Within r2SCAN, ScHfCu in P4/nmm, tetragonal is found to have a sizes of spin moments (with spin-orbit coupling, Sc) of 0.39 μB and a net spin moment (with spin-orbit coupling) of 0.86 μB per formula unit.
Within r2SCAN with spin–orbit coupling, L12-ordered CoPt$_3$ is found to have an orbital moments (spins along a, Co) of 0.063 μB and an orbital moments (spins along a, Pt) of 0.046 μB.
V$_2$OF$_4$ in C2/c, monoclinic (T = 300 K) was studied in r2SCAN+U, where its lattice thermal conductivity equals 8.4 W/(m K), its isotopically pure lattice thermal conductivity equals 8.4 W/(m K), its lattice thermal conductivity in 100 nm grains equals 5.9 W/(m K), its lattice thermal diffusivity equals 2.9 mm²/s, its isochoric heat capacity equals 2.87 MJ/(m³ K) and its heat capacity weighted anharmonic linewidth percent of frequency equals 1.6.
Within vdW-DF2, Mg3InHf4Co6 in Pm (remark: doubtful: the average over energy may be far from the value at the Fermi level itself, and can even change the other way) is found to have a density of states within about 0.4 eV of the Fermi level of 0.863 states/eV per atom.
Within HSE06, Ta$_2$CSb$_2$ in R-3m, rhombohedral is found to have a calculated band gap of 0.00 eV.
Within r2SCAN, BaCu2Ga in R-3m is found to have a highest mode slope of 6.1 cm-1/GPa, a highest mode Gruneisen parameter of 1.54, a least Gruneisen parameter of modes from 50 cm-1 of 1.0 and a bulk modulus of 54 GPa.
Within r2SCAN, AgRhF$_5$ in C2/c, monoclinic is found to have a nearest neighbours (Rh–F) of 1.90 Å and a nearest neighbours (Ag–F) of 2.24 Å.
Within r2SCAN+SOC, BaMoAsO$_6$ in P312, trigonal is found to have a net moment of 0.11 μB per atom.
pyrite-type ZnO$_2$ was studied in r2SCAN, where its rms displacement along one axis (O, 0 K) equals 5.4 pm, its rms displacement along one axis (O, 300 K) equals 7.4 pm, its rms displacement along one axis (Zn, 0 K) equals 4.1 pm and its rms displacement along one axis (Zn, 300 K) equals 7.5 pm.
TiMo2NiP4 in P-3m1 was studied in r2SCAN, where its elastic constant (C11) equals 285 GPa, its elastic constant (C12) equals 113 GPa, its elastic constant (C13) equals 140 GPa, its elastic constant (C33) equals 368 GPa, its elastic constant (C44) equals 164 GPa and its elastic constant (C14) equals 0.7 GPa.
Mn3Si in Pm-3m (on the lattice of Mn3Ge) was studied in PBEsol, where its density of states within about 0.2 eV of the Fermi level equals 1.089 states/eV per atom, its mean Fermi velocity equals 1.837 10⁵ m/s, its spin polarisation near the Fermi level equals 61.22 %, its shear modulus (Hill average) equals 64.42 GPa, its Young's modulus (Hill average) equals 173.5 GPa and its elastic constant C11 equals 213.9 GPa.
Within rVV10, NaZnCl3 in Cmc21 is found to have an energy of formation of -1.59 eV per atom.
Within r2SCAN, half-Heusler LiAlSi (T = 300 K) is found to have a cubic forces at classical thermal displacements percent of harmonic of 19, a four phonon percent of heat carrying phonons scattering of 5 and a tunnelling percent of conductivity of 1.
Within PET-OMAD-S (machine-learned potential), substitutional Ge on the In site ($\mathrm{Ge_{In}}$) in Co$_4$InSe$_8$ in F-43m, cubic (1 in every 4 substituted) is found to have a substitution energy of 0.17 eV.
Within r2SCAN+rVV10, C18H10CuN4O4 in P-1 is found to have a nearest neighbours (C–H) of 1.08 Å, a nearest neighbours (C–O) of 1.23 Å, a nearest neighbours (C–N) of 1.32 Å, a nearest neighbours (C–C) of 1.33 Å and a nearest neighbours (Cu–N) of 1.95 Å.
Within r2SCAN, NiIr$_3$Ga$_3$ in Cmmm, orthorhombic is found to have a states at the Fermi level of 0.46 per eV per atom.